DFT results

PtS2 (space group R-3m), holes by HSE06+SOC => Seebeck coefficient at 600 K and a carrier concentration of 1e+18 cm⁻³ 760 μV K⁻¹, Seebeck coefficient at 600 K and a carrier concentration of 1e+19 cm⁻³ 562 μV K⁻¹, Seebeck coefficient at 600 K and a carrier concentration of 1e+20 cm⁻³ 364 μV K⁻¹, Seebeck coefficient at 600 K and a carrier concentration of 1e+21 cm⁻³ 176 μV K⁻¹
BaIn2Se2S2 (space group Cccm), holes by HSE06+SOC => Seebeck coefficient at 600 K and a carrier concentration of 1e+18 cm⁻³ 625 μV K⁻¹, Seebeck coefficient at 600 K and a carrier concentration of 1e+19 cm⁻³ 428 μV K⁻¹, Seebeck coefficient at 600 K and a carrier concentration of 1e+20 cm⁻³ 242 μV K⁻¹, Seebeck coefficient at 600 K and a carrier concentration of 1e+21 cm⁻³ 101 μV K⁻¹
Al2GeO4 (space group Ama2), holes by r2SCAN+SOC => Seebeck coefficient at 600 K and a carrier concentration of 1e+18 cm⁻³ 772 μV K⁻¹, Seebeck coefficient at 600 K and a carrier concentration of 1e+19 cm⁻³ 574 μV K⁻¹, Seebeck coefficient at 600 K and a carrier concentration of 1e+20 cm⁻³ 376 μV K⁻¹, Seebeck coefficient at 600 K and a carrier concentration of 1e+21 cm⁻³ 182 μV K⁻¹
Cu3PO4 (space group I-42m), holes by HSE06+SOC => Seebeck coefficient at 600 K and a carrier concentration of 1e+18 cm⁻³ 802 μV K⁻¹, Seebeck coefficient at 600 K and a carrier concentration of 1e+19 cm⁻³ 604 μV K⁻¹, Seebeck coefficient at 600 K and a carrier concentration of 1e+20 cm⁻³ 406 μV K⁻¹, Seebeck coefficient at 600 K and a carrier concentration of 1e+21 cm⁻³ 212 μV K⁻¹
InSe2 (space group C2/m), holes by r2SCAN+SOC (remark: The undoped crystal's own electrons and holes change the coefficient by 10 μV/K or more up to 10¹⁸ per cm³ at 600 K and up to 10¹⁹ at 900 K, and the second set's often at heavier doping and lower temperature too. Those values, of which some even have their sign reversed, hang on the gap, and on giving electrons and holes the same relaxation time. r2SCAN usually makes a gap too narrow. HSE06 gives these bands a gap of 0.87 eV) => Seebeck coefficient at 600 K and a carrier concentration of 1e+18 cm⁻³ 484 μV K⁻¹, Seebeck coefficient at 600 K and a carrier concentration of 1e+19 cm⁻³ 420 μV K⁻¹, Seebeck coefficient at 600 K and a carrier concentration of 1e+20 cm⁻³ 229 μV K⁻¹, Seebeck coefficient at 600 K and a carrier concentration of 1e+21 cm⁻³ 76 μV K⁻¹
In4As3P (space group P-43m), conduction electrons by r2SCAN+SOC (remark: The undoped crystal's own electrons and holes change the coefficient by 10 μV/K or more up to 10¹⁸ per cm³ at 900 K, and the second set's often at heavier doping and lower temperature too. Those values hang on the gap, and on giving electrons and holes the same relaxation time. r2SCAN usually makes a gap too narrow. HSE06 gives these bands a gap of 0.57 eV) => Seebeck coefficient at 600 K and a carrier concentration of 1e+18 cm⁻³ -164 μV K⁻¹, Seebeck coefficient at 600 K and a carrier concentration of 1e+19 cm⁻³ -69 μV K⁻¹
ZrTe3 (space group P21/m), holes by HSE06+SOC => Seebeck coefficient at 600 K and a carrier concentration of 1e+18 cm⁻³ -40 μV K⁻¹, Seebeck coefficient at 600 K and a carrier concentration of 1e+19 cm⁻³ -41 μV K⁻¹, Seebeck coefficient at 600 K and a carrier concentration of 1e+20 cm⁻³ -43 μV K⁻¹, Seebeck coefficient at 600 K and a carrier concentration of 1e+21 cm⁻³ -59 μV K⁻¹
Bi2TeSe2 (space group R3m), conduction electrons by r2SCAN+SOC (remark: The undoped crystal's own electrons and holes change the coefficient by 10 μV/K or more up to 10¹⁸ per cm³ at 300 K, up to 10¹⁹ at 600 K and up to 10²⁰ at 900 K, and the second set's often at heavier doping and lower temperature too. Those values hang on the gap, and on giving electrons and holes the same relaxation time. r2SCAN usually makes a gap too narrow. HSE06 gives these bands a gap of 0.05 eV) => Seebeck coefficient at 600 K and a carrier concentration of 1e+19 cm⁻³ -112 μV K⁻¹, Seebeck coefficient at 600 K and a carrier concentration of 1e+20 cm⁻³ -95 μV K⁻¹
K2La2Ti3O10 (space group I4/mmm), holes by HSE06+SOC => Seebeck coefficient at 600 K and a carrier concentration of 1e+18 cm⁻³ 804 μV K⁻¹, Seebeck coefficient at 600 K and a carrier concentration of 1e+19 cm⁻³ 606 μV K⁻¹, Seebeck coefficient at 600 K and a carrier concentration of 1e+20 cm⁻³ 407 μV K⁻¹, Seebeck coefficient at 600 K and a carrier concentration of 1e+21 cm⁻³ 210 μV K⁻¹
K2PtBr4 (space group P4/mmm), holes by r2SCAN+SOC (remark: The undoped crystal's own electrons and holes change the coefficient by 10 μV/K or more up to 10¹⁸ per cm³ at 900 K, and the second set's often at heavier doping and lower temperature too. Those values hang on the gap, and on giving electrons and holes the same relaxation time. r2SCAN usually makes a gap too narrow. HSE06 gives these bands a gap of 2.53 eV) => Seebeck coefficient at 600 K and a carrier concentration of 1e+18 cm⁻³ 763 μV K⁻¹, Seebeck coefficient at 600 K and a carrier concentration of 1e+19 cm⁻³ 564 μV K⁻¹, Seebeck coefficient at 600 K and a carrier concentration of 1e+20 cm⁻³ 367 μV K⁻¹, Seebeck coefficient at 600 K and a carrier concentration of 1e+21 cm⁻³ 177 μV K⁻¹
PbGe(PO4)2 (space group C2/c), holes by HSE06+SOC => Seebeck coefficient at 600 K and a carrier concentration of 1e+18 cm⁻³ 744 μV K⁻¹, Seebeck coefficient at 600 K and a carrier concentration of 1e+19 cm⁻³ 546 μV K⁻¹, Seebeck coefficient at 600 K and a carrier concentration of 1e+20 cm⁻³ 349 μV K⁻¹, Seebeck coefficient at 600 K and a carrier concentration of 1e+21 cm⁻³ 160 μV K⁻¹
YZnF5 (space group C2/c), holes by r2SCAN+SOC => Seebeck coefficient at 600 K and a carrier concentration of 1e+18 cm⁻³ 738 μV K⁻¹, Seebeck coefficient at 600 K and a carrier concentration of 1e+19 cm⁻³ 540 μV K⁻¹, Seebeck coefficient at 600 K and a carrier concentration of 1e+20 cm⁻³ 342 μV K⁻¹, Seebeck coefficient at 600 K and a carrier concentration of 1e+21 cm⁻³ 144 μV K⁻¹
Li6AsS5I (space group Cc), conduction electrons by r2SCAN+SOC => Seebeck coefficient at 600 K and a carrier concentration of 1e+18 cm⁻³ -447 μV K⁻¹, Seebeck coefficient at 600 K and a carrier concentration of 1e+19 cm⁻³ -254 μV K⁻¹